DFT results

amorphous SiO2/predominantly crystalline HfO2 with an oxide layer of 50% barium and 50% thallium at 10.9×10¹⁴ cations/cm² was studied in r²SCAN (remark: a learned potential made the glass; this method failed its lab check), where its threshold shift equals -1.543 V, its added thickness equals 4.323 Å and its energy per cation from its crystalline oxide equals -0.864 eV.
amorphous SiO2/largely crystalline HfO2 with a mixed oxide layer of 75% Y and 25% Mo was studied in r²SCAN (remark: a learned potential made the glass), where its threshold shift equals -0.419 V, its added thickness equals 3.052 Å and its energy per cation from its crystalline oxide equals -0.123 eV.
amorphous SiO2/largely crystalline HfO2 with a mixed oxide layer of 50% C and 50% Ca was studied in r²SCAN (remark: a learned potential made the glass), where its threshold shift equals -0.777 V, its added thickness equals 2.792 Å and its energy per cation from its crystalline oxide equals -0.483 eV.
Within r²SCAN, an amorphous SiO2/HfO2 stack with a layer of radium oxide (remark: a learned potential made the glass) is found to have a threshold shift of -1.06 V, an added thickness of 3.66 Å and an energy per cation from its crystalline oxide of -1.32 eV.